According to optPBE-vdW, BaCdO<sub>2</sub> (P3<sub>1</sub>21) has a cell volume V of 243.8 Å³ and a number of atoms in the cell of 12. According to GGA-PBEsol, LuZnF<sub>5</sub> (C2/c) has a volume of the unit cell (28 atoms) of 394.2 Å³. At the r2SCAN+rVV10 level, CaHgGa<sub>2</sub>Cl<sub>8</sub> (R-3) shows a cell volume (hexagonal axes) of 975.2 Å³ and a number of formula units Z of 3. At the r²SCAN level, Sc<sub>3</sub>TaOs<sub>2</sub>Cu (I4mm) shows a unit-cell volume of 250.9 Å³ and a number of atoms in the cell of 14. According to r²SCAN, BaSrS<sub>2</sub>O<sub>8</sub> (P-3m1) has a volume of the conventional unit cell of 203.6 Å³ and a number of formula units Z of 1. According to GGA-PBEsol, BeTe (Fm-3m) has a cell volume (8 atoms) of 149.2 Å³. According to r2SCANh, double perovskite Ba<sub>2</sub>ScNbO<sub>6</sub> has a cell volume of 555.2 Å³ and a number of atoms in the cell of 40. According to HSE06, BaCd2AgZn (I4mm) has a unit-cell volume of 264.5 Å³, a number of formula units Z of 2 and a volume per atom of 26.45 Å³. According to r²SCAN, Mo<sub>2</sub>CoSn (Pmmm) has a unit cell volume (4 atoms) of 62.04 Å³ and a volume per atom of 15.51 Å³. According to r2SCAN+D3(BJ), NbSn<sub>3</sub>S<sub>8</sub> (P-3m1) has a volume of the unit cell (Z = 1) of 270.9 Å³ and a volume per atom of 22.57 Å³. At the GGA-PBEsol level, B<sub>6</sub>P<sub>5</sub>As (Cm) shows a unit cell volume (24 atoms) of 285.1 Å³. According to r²SCAN, Ti2MoIn (P4/mmm) has a unit cell volume (4 atoms) of 69.56 Å³. At the GGA-PBEsol level, AlWCP (P3m1) shows a conventional cell volume of 59.98 Å³ and a number of formula units Z of 1. According to r²SCAN, MoPtAl<sub>2</sub> (P4/mmm) has a conventional cell volume of 58.34 Å³ and a number of atoms in the cell of 4. According to MACE-MPA-0 (machine-learned potential), Rb<sub>5</sub>CuAs<sub>2</sub> (R-3m) has a cell volume (hexagonal axes, 24 atoms) of 860.4 Å³. According to PET-MAD-S 1.6+D3(BJ) (machine-learned potential), SiV<sub>2</sub>MoO<sub>10</sub> (P-4) has a cell volume V (14 atoms) of 170.1 Å³ and a volume per atom of 12.15 Å³. According to r²SCAN, K<sub>4</sub>Mn<sub>7</sub>As<sub>6</sub> (C2) has a unit cell volume of 802.4 Å³ and a number of atoms in the cell of 34. According to r2SCAN+rVV10, monoclinic ZrO<sub>2</sub> (P2<sub>1</sub>/c) has a unit cell volume of 140.5 Å³ and a number of formula units Z of 4. According to HSEsol, AgCuAl<sub>2</sub>Te<sub>4</sub> (I-42m) has a unit cell volume of 450.9 Å³, a number of formula units Z of 2 and a volume per atom of 28.18 Å³. According to GGA-PBEsol, cubic CsSnI3 (Pm-3m) has a unit cell volume (5 atoms) of 233.9 Å³. At the LDA level, PbRu<sub>3</sub>O<sub>8</sub> (Cmmm) shows a volume of the conventional unit cell (Z = 2) of 264.9 Å³. According to r2SCAN+rVV10, HgZn<sub>2</sub>Se<sub>2</sub>Br<sub>2</sub> (P-4m2) has a unit cell volume (Z = 1) of 187.8 Å³ and a volume per atom of 26.83 Å³. According to MACE-MPA-0 (machine-learned potential), K<sub>2</sub>NaTa<sub>3</sub>O<sub>9</sub> (P-3m1) has a cell volume V (15 atoms) of 194.1 Å³ and a volume per atom of 12.94 Å³. According to r2SCAN+rVV10, La<sub>7</sub>BiSb<sub>2</sub>N<sub>2</sub> (I4/mmm) has a cell volume V of 673.4 Å³, a number of formula units Z of 2 and a volume per atom of 28.06 Å³. According to HSE06, Mo<sub>3</sub>Sb<sub>2</sub>O<sub>12</sub> (P2<sub>1</sub>/c) has a cell volume (Z = 4) of 1037 Å³ and a volume per atom of 15.25 Å³. At the rev-vdW-DF2 level, PbSiCSn (P3m1) shows a unit-cell volume (Z = 3) of 270.6 Å³ and a volume per atom of 22.55 Å³. According to r2SCAN0, alpha-BaZn2As2 (Pnma) has a volume of the conventional unit cell of 461.6 Å³ and a number of atoms in the cell of 20. According to r2SCAN+U, Cu<sub>2</sub>MoO<sub>4</sub> (P4/nbm) has a unit cell volume (14 atoms) of 187.2 Å³. At the LAK level, ScGe (Cmcm) shows a unit-cell volume (8 atoms) of 156.5 Å³. At the r²SCAN level, RbLiHfF<sub>6</sub> (Cmcm) shows a unit cell volume (Z = 4) of 553.3 Å³ and a volume per atom of 15.37 Å³. At the r²SCAN level, Ti<sub>2</sub>PtNi (P2<sub>1</sub>/m) shows a unit-cell volume (8 atoms) of 115.8 Å³. According to r2SCAN+U, Fe5O8 (C2/m) has a cell volume V (26 atoms) of 283.1 Å³.